Ba$_{2}$ZrTiO$_{6}$ in #225
functional: BLYP
unit cell volume: 580.8 Å³
number of atoms in the cell: 40

CrTa in Cmmm
functional: MACE-MPA-0 (machine-learned potential)
cell volume: 60.00 Å³
number of atoms in the cell: 4

NbFeIrNi in #10
functional: SevenNet-l3i5 (machine-learned potential)
unit-cell volume (4 atoms): 54.43 Å³

Fe$_{3}$Co$_{4}$Ni$_{5}$ in #47
functional: MACE-MPA-0 (machine-learned potential)
unit cell volume (12 atoms): 134.8 Å³
volume per atom: 11.23 Å³